IrRe9 (space group Amm2, No. 38) by r²SCAN → unit cell volume (20 atoms) 292.2 Å³
Ce4Si3 (space group I-43d, No. 220) by r2SCAN+rVV10 → conventional cell volume 741.4 Å³, number of formula units Z 4